Simulation summary

MACE-MPA-0 (machine-learned potential) run on Zn7Ti6 [R-3m] finished: cell volume (hexagonal axes) = 605.3 Å³, number of formula units Z = 3, volume per atom = 15.52 Å³
DFT (LDA) run on BaC2 (barium carbide) [C2/m] finished: unit cell volume = 262.4 Å³, number of atoms in the cell = 12, volume per atom = 21.87 Å³
DFT (LDA) run on Zn2Cd3S5 [I-4m2] finished: volume of the unit cell = 438.4 Å³, number of formula units Z = 2
r2SCAN+rVV10 run on SnCuSc [P63mc] finished: unit-cell volume = 113.0 Å³, number of atoms in the cell = 6